Computed values

r2SCAN run on tetragonal IrPt₃Zn₄ in P4/mmm finished: unit cell volume = 112.3 Å³, number of formula units Z = 1, volume per atom = 14.04 Å³
r2SCAN run on tetragonal Rb₂TlNpO₆ in I4/mmm finished: unit cell volume (Z = 2) = 331.6 Å³
MACE-MPA-0 (machine-learned potential) run on trigonal copper(I) selenide in P3̄m1 finished: unit cell volume (Z = 1) = 47.77 Å³
RPBE run on orthorhombic barium nickel fluoride in Cmc2₁ finished: volume of the conventional unit cell (24 atoms) = 387.4 Å³, volume per atom = 16.14 Å³
r2SCAN run on tetragonal calcium fluoride in P4₂/mnm finished: unit cell volume = 95.04 Å³, number of atoms in the cell = 6
MACE-MPA-0 (machine-learned potential) run on Hg8SeTe7 in Pmm2 finished: unit cell volume = 581.0 Å³, number of formula units Z = 1
LDA run on rhombohedral Zr₃N₂ in R3̄m finished: unit cell volume (hexagonal axes) = 209.5 Å³, number of atoms in the cell = 15, volume per atom = 13.97 Å³
PBEsol run on tetragonal BaPdGa in P4/nmm finished: conventional cell volume (Z = 2) = 161.3 Å³, volume per atom = 26.88 Å³
PBEsol run on hexagonal ScPd₂Be₃ in P6/mmm finished: cell volume (6 atoms) = 77.46 Å³
MACE-MPA-0 (machine-learned potential) run on monoclinic AgPtNi₂Cd₃Sn₃ in Pm finished: cell volume V (10 atoms) = 200.0 Å³
r2SCAN run on trigonal BaLaPd₂As₂ in P3̄m1 finished: unit cell volume = 146.0 Å³, number of formula units Z = 1
SevenNet-0 (machine-learned potential) run on rhombohedral La₃Au₄ in R3̄ finished: unit cell volume (hexagonal axes, Z = 6) = 1098 Å³, volume per atom = 26.13 Å³